Computed values

Cu₂NiIn (space group P4/mmm) | HSE06 | elastic constant C13 95.72 GPa | elastic constant C33 165.5 GPa | elastic constant C44 56.95 GPa | Poisson's ratio (Hill average) 0.337 | longitudinal speed of sound in a polycrystal 4.527 km/s | transverse speed of sound in a polycrystal 2.245 km/s
Ag3Zn7Al (space group P3m1) | r2SCAN | mean Bader charge (Ag) -0.29 e | mean Bader charge (Zn) 0.00 e | mean Bader charge (Al) 0.89 e
Rh2Sn6Ge (space group P-3m1) | r2SCAN | density 7.19 g/cm³ | energy above competing phases 83 meV/atom | cohesive energy 4.00 eV/atom | states at Fermi level 0.25 per eV per atom
Ta4AuC2P (space group P-6m2) | r2SCAN | unscreened plasma energy of free electrons 4.10 eV | least unscreened plasma energy over polarisations 3.31 eV | lowest plasmon 22.16 eV | plasmonic quality −ε1/ε2 at 633 nm 0.01 | sunlight absorbed by an opaque piece 42 % | daylight through a 10 nm film 23 %
P-3m1 Ge2Sb2Te5(0001) on P63/mmc WSe2(0001) | r2SCAN+rVV10 with HSE06 band edges | valence offset (film less substrate) 0.331 eV | conduction offset (film less substrate) -0.752 eV
Ba(AsF₆)F (space group P1̄), at 300 K | r2SCAN | lattice thermal conductivity within one 100 nm grain (a) 1.2 W/(m K) | lattice thermal conductivity within one 100 nm grain (b) 0.55 W/(m K) | lattice thermal conductivity within one 100 nm grain (c) 0.67 W/(m K)
Ba₂Mg₂As₃ (space group C2/m) | r2SCAN+SOC (remark: The undoped crystal's own electrons and holes change the coefficient by 10 μV/K or more up to 10¹⁸ per cm³ at 600 K and up to 10¹⁹ at 900 K, and the second set's often at heavier doping and lower temperature too. Those values hang on the gap, and on giving electrons and holes the same relaxation time. r2SCAN usually makes a gap too narrow) | undoped carriers of each sign (300 K) 4.3e+14 per cm³ | undoped carriers of each sign (600 K) 3.8e+17 per cm³ | undoped carriers of each sign (900 K) 4.6e+18 per cm³
langasite-type STGS, hole transport | r2SCAN+SOC (remark: The holes are so heavy that they may hop rather than move in bands, which the calculation assumes) | Seebeck coefficient at 300 K (doping 1e+18 per cm³) 750 μV/K | Seebeck coefficient at 300 K (doping 1e+19 per cm³) 551 μV/K | Seebeck coefficient at 300 K (doping 1e+20 per cm³) 353 μV/K | Seebeck coefficient at 300 K (doping 1e+21 per cm³) 153 μV/K
Cs₂MgCd₂Se₄ (space group C2/m) | HSE06 | calculated band gap 2.6 eV
LiHgPO₄ (space group P4̄2₁m) | r2SCAN | net moment 0.0 μB/atom
PtCu₂ (space group C2/m) | r2SCAN | states at the Fermi level per eV per atom of its element (Pt 5d) 0.50 | states at the Fermi level per eV per atom of its element (Cu 3d) 0.19
Mg₄B₆O₁₃ (space group I4̄3m) | r2SCAN | mean Bader basin volume (Mg) 5.2 Å³ | mean Bader basin volume (B) 1.1 Å³ | mean Bader basin volume (O) 14.0 Å³
ZrV6Ge6 (space group P6/mmm) | r2SCAN | permittivity at 633 nm (ε1) 4.1 | permittivity at 633 nm (ε2) 19
Y₂Ru₁₂Si₇ (space group P6̄), 99Ru Mössbauer effect | r2SCAN | mean isomer shift against Ru metal -0.27 mm/s
TaV₂O₆ (space group P4₂/mnm) | r2SCAN | density 6.64 g/cm³ | energy above competing phases 8 meV/atom | cohesive energy 6.65 eV/atom | states at Fermi level 0.33 per eV per atom
SiC (silicon carbide) (space group P6₃mc), B dopant on a Si site (BSi), site 2b at 1/3 2/3 0.06, in the growth that favours it most | r2SCAN with HSE06 band edges (remark: further charges may be stable) | formation energy with Fermi level at valence band top (charge +1) 2.82 eV | formation energy with Fermi level at valence band top (charge -1) 2.95 eV
Ge₃Te (space group P4/mmm) | HSE06 (remark: doubtful: it includes the strain energy of another functional's geometry) | energy of formation 0.3 eV/atom
WO₃ (tungsten trioxide) (space group P4/nmm), +4.5% shear strain between [001] and [110] | PBEsol (remark: without LO-TO splitting) | top optical phonon 1033 cm-1
ZrSn2Se4 (space group Pbam) | r2SCAN+rVV10 | nearest neighbours (Zr–Se) 2.71 Å | nearest neighbours (Sn–Se) 2.72 Å
(110) MnFeAl₂ surface (space group I4/mmm) | r2SCAN | surface energy 1.9 J/m2
KBiSTe (space group R3m), R3m order with 50% unlike pairs | LDA | energy of formation -0.8 eV/atom
Bi(HSeO₃)(SeO₃) (space group Cc), F dopant on an O site (FO), site 4a at 0.22 0.33 0.62 | r2SCAN+rVV10 with HSE06 band edges (remark: further charges may be stable) | zero phonon line (hole capture at charge -1) 2.55 eV | relaxation energy (hole capture at charge -1) 1.24 eV | mean phonon energy (hole capture at charge -1) 51 meV | classical barrier to nonradiative capture (hole capture at charge -1) 0.34 eV | emission peak if radiative (hole capture at charge -1) 1.30 eV | emission width at 300 K (hole capture at charge -1) 0.68 eV
Na₂Cu(NO₃)₄ (space group P2₁/c) | HSE06 | sizes of the largest moments within atomic spheres (Cu) 0.75 μB
Ba₂PtH₆ (space group Cmce), hole transport | HSE06+SOC | Seebeck coefficient at 600 K (doping 1e+18 per cm³) 766 μV/K | Seebeck coefficient at 600 K (doping 1e+19 per cm³) 568 μV/K | Seebeck coefficient at 600 K (doping 1e+20 per cm³) 369 μV/K | Seebeck coefficient at 600 K (doping 1e+21 per cm³) 164 μV/K